Formula, Symmetry, Theory, Remark, Result
Cs3Rb5S4, Pm, HISS+SOC, -, unit-cell volume 451.2 Å³; number of formula units Z 1
tetragonal TiCu4Al3, P4/mmm, N12, -, conventional cell volume (8 atoms) 105.4 Å³
orthorhombic PaI2Br2, Pbam, r2SCAN+rVV10, -, cell volume V (Z = 2) 397.1 Å³
CoAgCu, P3m1, MACE-MPA-0 (machine-learned potential), not the ground state, volume of the unit cell 41.50 Å³; number of formula units Z 1